Simulation summary

Ba3Fe2PbO9 [P-3m1] was studied in r2SCAN+rVV10 (remark: not the ground state), where its cell volume (Z = 1) equals 197.2 Å³.
Within PBEsol, CuNi3Hf4 [Pm] is found to have a volume of the conventional unit cell (8 atoms) of 127.5 Å³.
Within r2SCAN+rVV10, CuAg2SbO4 [P2_1/c] is found to have a conventional cell volume of 199.2 Å³, a number of atoms in the cell of 16 and a volume per atom of 12.45 Å³.
Within r2SCAN+rVV10, Ba2Sr3CaMg2Si4O16 [P3m1] is found to have a conventional cell volume of 357.8 Å³, a number of formula units Z of 1 and a volume per atom of 12.78 Å³.
Within r2SCAN, Ag2Ta2P6O21 [P6_3/m] is found to have a conventional cell volume of 913.3 Å³ and a number of atoms in the cell of 62.
Within vdW-DF3-opt1, In3Nb5 [Cmmm] is found to have a cell volume of 300.3 Å³ and a number of atoms in the cell of 16.
VHfN2 [P-6m2] was studied in PBE, where its unit-cell volume equals 40.85 Å³, its number of atoms in the cell equals 4 and its volume per atom equals 10.21 Å³.
Pt5Ir2Mn4Li [P4/mmm] was studied in r2SCAN, where its unit cell volume (12 atoms) equals 171.1 Å³.
cubic double perovskite WMnSr2O6 was studied in PBEsol (remark: doubtful), where its conventional cell volume (Z = 4) equals 491.7 Å³.
NaLaTi2O6 [R32] was studied in r2SCAN, where its cell volume V (hexagonal axes, 30 atoms) equals 345.3 Å³ and its volume per atom equals 11.51 Å³.
Within HSE06, kesterite Cu2CdGeSe4 [I-4] is found to have a unit cell volume (16 atoms) of 375.8 Å³.
Ga2BAs3O12 [C2] was studied in HSE06, where its conventional cell volume equals 529.2 Å³ and its number of atoms in the cell equals 36.
Within PET-MAD-S 1.6 (machine-learned potential), GaIn2PAs2 [I-4m2] is found to have a volume of the conventional unit cell of 307.5 Å³ and a number of atoms in the cell of 12.
Pd3EuB [Pm-3m] was studied in MACE-MPA-0 (machine-learned potential), where its conventional cell volume equals 82.68 Å³, its number of formula units Z equals 1 and its volume per atom equals 16.54 Å³.
Within SevenNet-l3i5 (machine-learned potential), AlGa3N4 [P3m1] is found to have a unit cell volume of 91.57 Å³, a number of atoms in the cell of 8 and a volume per atom of 11.45 Å³.
Within PBEsol, CsRbLi2S2 [P4mm] is found to have a volume of the unit cell of 144.3 Å³, a number of formula units Z of 1 and a volume per atom of 24.05 Å³.
Within r2SCAN+U, NpFeRa2O6 [I4/mmm] is found to have a cell volume of 307.4 Å³ and a number of atoms in the cell of 20.
Within r2SCAN, Rh31Sb [Pm-3m] is found to have a volume of the unit cell (32 atoms) of 444.8 Å³ and a volume per atom of 13.90 Å³.
Within HSE06, cesium trifluorozincate (CsZnF3) [Pm-3m] is found to have a unit cell volume (5 atoms) of 76.47 Å³.
Ga5AlIn2P6Sb2 [Pm] was studied in GFN1-xTB (tight binding), where its cell volume V equals 384.9 Å³ and its number of atoms in the cell equals 16.
rock-salt silver monochloride was studied in PBE, where its unit-cell volume equals 177.6 Å³ and its number of formula units Z equals 4.
gallium monophosphide (GaP) [P6_3/mmc] was studied in GFN1-xTB (tight binding) (remark: doubtful: it relaxed to a cell whose proportions differ from the given one's by over 8%), where its cell volume V (4 atoms) equals 123.2 Å³.
Pt2MgSc [Fm-3m] was studied in r2SCAN, where its volume of the unit cell (Z = 4) equals 266.4 Å³.
indium monochloride (InCl) [Cmcm] was studied in PBE, where its volume of the unit cell equals 250.7 Å³ and its number of atoms in the cell equals 8.
CdSrSiS4 [I-4] was studied in r2SCAN, where its unit-cell volume equals 336.0 Å³, its number of atoms in the cell equals 14 and its volume per atom equals 24.00 Å³.
full-Heusler MnCo2Si was studied in PBE, where its cell volume V (16 atoms) equals 178.2 Å³.
Nb3Ta2N5 [P-6m2] was studied in PET-MAD-S 1.6 (machine-learned potential), where its unit cell volume equals 108.5 Å³, its number of atoms in the cell equals 10 and its volume per atom equals 10.85 Å³.
SnAu2Sb2 [R-3m] was studied in PET-OMat-S (machine-learned potential), where its cell volume V (hexagonal axes, 15 atoms) equals 369.7 Å³.
MnNaF4 [C2/c] was studied in r2SCAN+U+rVV10, where its unit cell volume equals 286.1 Å³, its number of formula units Z equals 4 and its volume per atom equals 11.92 Å³.
GePb4C4Sn [Imm2] was studied in MACE-MPA-0 (machine-learned potential), where its volume of the conventional unit cell (20 atoms) equals 407.9 Å³.
Sn3InNb2 [Fdd2] was studied in r2SCAN, where its cell volume (48 atoms) equals 1100 Å³.
Within r2SCAN, Cd3Se2Te [Imm2] is found to have a volume of the unit cell of 370.3 Å³ and a number of formula units Z of 2.